Mn2Cr(PO4)3 [C2/c] | r2SCAN+U | principal EFG component Vzz at the Mn site -7.09 ×10²¹ V/m² | Mn-site field-gradient asymmetry parameter 0.48 | abs(CQ) for Mn 56.6 MHz | frequency of the uppermost Mn NQR line 16.3 MHz | principal EFG component Vzz at the Cr site -3.72 ×10²¹ V/m² | Cr-site field-gradient asymmetry parameter 0.57
HfN(100) [Fm-3m]/NbRuSb(100) [F-43m] | r2SCAN+rVV10 (remark: this method failed a lab check: work of separation) | interfacial work of separation 3.17 J/m2
C18H20N4NiO6 [P-1] | r2SCAN+rVV10 | average volume per atom 8.8 A^3/atom
lithium magnesium rhenium hydride (LiMg2ReH6) [R-3m] | r2SCAN meta-GGA | energy above the convex hull 62 meV atom⁻¹ | cohesion energy 2.92 eV per atom | density 4.23 g cm⁻³ | heat of formation with spin-orbit effects included -0.259 eV per atom
Ti2GeO [R3m] | r2SCAN-L | DOS near EF (about ±0.2 eV) 0.606 states/eV per atom | ⟨vF⟩ 2.660 10⁵ m/s
MgAg on GaN(000-1) | r2SCAN meta-GGA | interfacial energy σ 1.01 J/m2
lithium barium erbium sulfide (LiBaErS3) [Cmcm] | HSE06 hybrid DFT (remark: 4f levels left out) | theoretical band-gap energy 2.73 eV
potassium lithium thorium sulfide (KLiThS3) [Cmcm] | r2SCAN+rVV10 | principal EFG component Vzz at the K site 0.141 ×10²¹ V/m² | K-site field-gradient asymmetry parameter 0.41 | abs(CQ) for K 0.205 MHz | frequency of the uppermost K NQR line 0.105 MHz | principal EFG component Vzz at the Li site -0.053 ×10²¹ V/m² | Li-site field-gradient asymmetry parameter 0.72
Zr2CuGeSi3 [Cmcm] | r2SCAN meta-GGA | avg. Bader charge (Zr) 1.48 e | avg. Bader charge (Cu) -0.29 e | avg. Bader charge (Ge) -0.63 e | avg. Bader charge (Si) -0.68 e
TiH2(101) [I4/mmm] on an AlGaN2(010) [Pmc2_1] [wurtzite (10-10)] substrate | r2SCAN+rVV10 with HSE06 band edges (remark: this method failed a lab check: a barrier's change between two metals on one substrate) | n-SBH 1.84 eV | p-SBH 2.55 eV
Sc-Hf-Au-Ga compound ScHfAu2Ga2 [P-6m2] | r2SCAN meta-GGA | R(450 nm) 44 % | R(550 nm) 52 % | R(633 nm) 55 % | R(650 nm) 55 %
niobium molybdenum oxide (Nb9MoO25) [C2] | r2SCAN+U (remark: may be too low, without LO-TO splitting) | ω_max 961 cm-1
Ca4As2S [I-42d] | r2SCAN meta-GGA (remark: without LO-TO splitting) | highest Γ-point phonon frequency 255 cm-1
Sr4BiO(PO4)3 [P2_1/m] | r2SCAN meta-GGA | theoretical lowest direct bandgap 4.87 eV | theoretical band gap with SOC 3.99 eV
Hf2ZrS2Se4 [C2/m] | PET-OMat-S+D3(BJ) (machine-learned potential) | ΔHf -1.46 eV per atom
Mg2TeS4 [Fdd2] | r2SCAN meta-GGA | stiffness coefficient c11 73.2 GPa | stiffness coefficient c12 13.0 GPa | stiffness coefficient c13 44.2 GPa | stiffness coefficient c22 75.3 GPa | stiffness coefficient c23 50.2 GPa | stiffness coefficient c33 93.3 GPa